r2SCAN predicts that La2PdPt4Si3 (P-4m2) has a magnitude of C_Q(Pd) of 40.1 MHz and a highest zero-field quadrupole resonance frequency of the Pd nuclei of 12.0 MHz.